Computed values

Task: estimate the HISS result for Hg2BeSSe2 (space group P3m1).
Answer: cell volume V 283.2 Å³, number of atoms in the cell 12 and volume per atom 23.60 Å³

Q: What does PBE+D3(BJ) give for wurtzite CdS (space group #186)?
A: The cell volume V is 102.4 Å³ and the number of formula units Z is 2.

Q: What does AM05 give for D022 VAl3 (space group I4/mmm)?
A: The cell volume V is 115.2 Å³ and the number of atoms in the cell is 8.

Task: estimate the PBE+D3(BJ) result for ScB3N4 (space group #25).
Answer: cell volume V 80.02 Å³, number of formula units Z 1 and volume per atom 10.00 Å³

Q: What does r2SCAN+D3(BJ)-ATM give for LaO3 (space group #63)?
A: The cell volume V is 213.1 Å³, the number of atoms in the cell is 16 and the volume per atom is 13.32 Å³.

Task: estimate the PBEsol+D3(BJ) result for Ga3PAsSb (space group #156).
Answer: cell volume V 139.7 Å³ and number of atoms in the cell 6

Task: estimate the r2SCAN0 result for HgSi2O5 (space group #14).
Answer: cell volume V (Z = 4) 503.7 Å³

Q: What does DFT-r2SCAN give for Heusler SnPd2Sc?
A: The cell volume V (16 atoms) is 279.7 Å³ and the volume per atom is 17.48 Å³.